Simulation summary

| Compound | Space group | Theory | Result |
|---|---|---|---|
| GdPt2Ge2 | P2_1/c | r2SCAN meta-GGA | conventional cell volume 372.8 Å³; number of formula units Z 4; volume per atom 18.64 Å³ |
| ZrNiAs | Cmcm | rev-vdW-DF2 | unit-cell volume 202.1 Å³; number of formula units Z 4 |
| NbTi2Mo3 | Amm2 | r²SCAN+SOC | unit cell volume (12 atoms) 193.7 Å³ |
| HfGeTe | P4/nmm | DFT-LDA | unit-cell volume (6 atoms) 121.5 Å³; volume per atom 20.24 Å³ |
| Rb2Cr3Te4 | Ibam | r²SCAN+rVV10 | volume of the unit cell 1172 Å³; number of formula units Z 4; volume per atom 32.55 Å³ |
| NaCl-type strontium monoxide | - | r2SCAN meta-GGA | conventional cell volume 138.1 Å³; number of atoms in the cell 8 |
| BaSr3Po4 | Pm-3m | PET-MAD-S 1.6 (machine-learned potential) | conventional cell volume 330.2 Å³; number of atoms in the cell 8; volume per atom 41.28 Å³ |
| Ca2Pd5Zn2Bi | P4/mbm | r2SCAN meta-GGA | unit cell volume 368.8 Å³; number of atoms in the cell 20; volume per atom 18.44 Å³ |